PbSb2O6-type CaSb2O6 (P-31m) / r²SCAN / centroid of the Ca-projected phonon DOS: 200 cm-1 / centroid of the Sb-projected phonon DOS: 241 cm-1 / centroid of the O-projected phonon DOS: 471 cm-1
intermetallic PrCuAl3 (I4mm) / r²SCAN (remark: metallic, and in good metals electrons carry most of the heat) / B/G ratio: 1.52 / vl: 5.82 km s⁻¹ / shear-wave speed cs: 3.45 km s⁻¹ / average sound velocity: 3.82 km s⁻¹ / Debye temperature: 425 K / minimum lattice thermal conductivity κ_min: 0.99 W m⁻¹ K⁻¹